DFT results

r2SCAN predicts that ZnSeO4 [I-4] has a volume of the unit cell (12 atoms) of 200.6 Å³ and a volume per atom of 16.72 Å³.

GFN1-xTB (tight binding) gives NbMoSSe3 [P3m1] (remark: doubtful: it relaxed to a cell whose proportions differ from the given one's by over 8%) a volume of the unit cell (6 atoms) of 109.5 Å³ and a volume per atom of 18.24 Å³.

WC gives Al3NP2 [P3m1] a volume of the unit cell (Z = 1) of 101.3 Å³.

r2SCAN predicts that In2Ga2AlSb5 [C222] has a volume of the unit cell of 1259 Å³, a number of formula units Z of 4 and a volume per atom of 31.48 Å³.

r2SCAN predicts that IrBa2O6 [P6_3mc] has a volume of the unit cell of 264.2 Å³, a number of formula units Z of 2 and a volume per atom of 14.68 Å³.

r2SCAN+rVV10 predicts that CdSe2O5 [Pbcn] has a volume of the unit cell of 489.6 Å³, a number of formula units Z of 4 and a volume per atom of 15.30 Å³.

r2SCANh predicts that Zn14CuTlS16 [I-42m] has a volume of the unit cell of 1273 Å³ and a number of atoms in the cell of 64.

PBEsol predicts that Y4In2O9 [Cm] has a volume of the unit cell (30 atoms) of 393.9 Å³ and a volume per atom of 13.13 Å³.

PBE gives AlCuAgNi [F-43m] a volume of the unit cell (16 atoms) of 218.1 Å³.

MACE-MPA-0 (machine-learned potential) gives MoSiC2 [P3m1] a volume of the unit cell (Z = 2) of 92.13 Å³ and a volume per atom of 11.52 Å³.

PBE predicts that AuGaTe2 [R3m] has a volume of the unit cell (hexagonal axes, Z = 3) of 382.3 Å³ and a volume per atom of 31.86 Å³.

PBEsol gives yttrium(III) oxide (Y2O3) [R-3c] a volume of the unit cell (hexagonal axes) of 428.5 Å³, a number of atoms in the cell of 30 and a volume per atom of 14.28 Å³.